Within r2SCAN+rVV10, rhombohedral Y8Sb3PTe4 (No. 166) is found to have a hull distance of 20 meV atom⁻¹, a crystal binding energy relative to isolated atoms of 5.13 eV atom⁻¹, a DOS at EF of 0.44 per eV per atom, a bare Sommerfeld coefficient of 16.5 mJ/(mol K²), a theoretical density of 5.90 g cm⁻³ and an E_form (SOC) of -1.581 eV atom⁻¹.
Within r2SCAN, Ba2AgTeO6 (I4/m) is found to have a CV at 50 K of 54 J/(mol K), a CV at 100 K of 112 J/(mol K), a CV at 200 K of 177 J/(mol K), a CV at 298 K of 207 J/(mol K), a CV at 600 K of 237 J/(mol K) and a CV at 1000 K of 245 J/(mol K).
rhombohedral CaAu4Ga2Al (No. 166) was studied in r2SCAN, where its hull distance equals 85 meV atom⁻¹, its crystal binding energy relative to isolated atoms equals 3.57 eV atom⁻¹, its DOS at EF equals 0.29 per eV per atom, its bare Sommerfeld coefficient equals 5.36 mJ/(mol K²), its theoretical density equals 10.76 g cm⁻³ and its E_form (SOC) equals -0.448 eV atom⁻¹.
tetragonal BaLa2Mg (No. 99) was studied in r2SCAN, where its hull distance equals 79 meV atom⁻¹, its crystal binding energy relative to isolated atoms equals 2.89 eV atom⁻¹, its DOS at EF equals 0.89 per eV per atom, its bare Sommerfeld coefficient equals 8.44 mJ/(mol K²) and its theoretical density equals 4.53 g cm⁻³.
Within r2SCAN, hexagonal Ru (No. 194) is found to have a lattice vibrational entropy at 50 K of 1.6 J/(mol K), a lattice vibrational entropy at 100 K of 8.5 J/(mol K), a lattice vibrational entropy at 200 K of 21.7 J/(mol K), a lattice vibrational entropy at 298 K of 30.7 J/(mol K), a lattice vibrational entropy at 600 K of 47.6 J/(mol K) and a lattice vibrational entropy at 1000 K of 60.2 J/(mol K). Experimentally, Ru (hcp, P63/mmc) has a standard entropy of 28.9 J/(mol K) (298 K).
Within PBEsol, rhombohedral SrSnSe2 (No. 166) is found to have a lowest Γ-point phonon frequency excluding acoustic modes (imaginary reported as negative) of 58.10 1/cm, a directionally averaged linear coefficient of thermal expansion (CTE) at room temperature of 17.91 ×10⁻⁶ K⁻¹, a macroscopic Grüneisen parameter at room temperature of 1.884, a heat capacity at room temperature under constant pressure of 100.56 J/(mol K) and an entropy (298.15 K) of 178.60 J/(mol K).
cubic LuScNi4 (No. 216) was studied in r2SCAN, where its hull distance equals 1 meV atom⁻¹, its crystal binding energy relative to isolated atoms equals 4.97 eV atom⁻¹, its DOS at EF equals 0.59 per eV per atom, its bare Sommerfeld coefficient equals 8.34 mJ/(mol K²) and its theoretical density equals 9.09 g cm⁻³.
Within r2SCAN, harmonic, at constant volume, hexagonal Hf2ZnN (No. 194) is found to have a constant-volume heat capacity at 298 K (r2SCAN, harmonic approximation) of 87.6 J/(mol K).
tetragonal CaAgAl3 (No. 107) was studied in r2SCAN, where its hull distance equals 3 meV atom⁻¹, its crystal binding energy relative to isolated atoms equals 3.44 eV atom⁻¹, its DOS at EF equals 0.38 per eV per atom, its bare Sommerfeld coefficient equals 4.45 mJ/(mol K²) and its theoretical density equals 3.72 g cm⁻³.
Within r2SCAN, orthorhombic Cr3NiP2 (No. 26) is found to have a hull distance of 34 meV atom⁻¹, a crystal binding energy relative to isolated atoms of 4.12 eV atom⁻¹, a DOS at EF of 0.49 per eV per atom, a bare Sommerfeld coefficient of 6.90 mJ/(mol K²) and a theoretical density of 6.24 g cm⁻³.
Within r2SCAN+rVV10, quasi-harmonic to first order, at constant pressure, with the electrons' part, if any, rock-salt PbSe is found to have a Cp(300 K) from r2SCAN of 51.2 J/(mol K). Measurements on it find a heat capacity of 48.6 J/(mol K) (300 K).
Within PBEsol+DMFT, orthorhombic CoPd (No. 51) is found to have a Sommerfeld coefficient γ of 80.30 mJ/(mol K²).